formula, symmetry, method, result
Mo4Ni3Al5B4, Pmm2, r²SCAN, volume of the unit cell (16 atoms) 184.5 Å³
Zr2PaNa3Se6, "P-1, No. 2", r²SCAN, volume of the unit cell 285.8 Å³; number of atoms in the cell 12
Rh2KP2, "I4/mmm, No. 139", r²SCAN+SOC, volume of the unit cell (Z = 2) 199.9 Å³; volume per atom 19.99 Å³
LiVF3, R-3, r²SCAN+U, volume of the unit cell (hexagonal axes) 323.7 Å³; number of formula units Z 6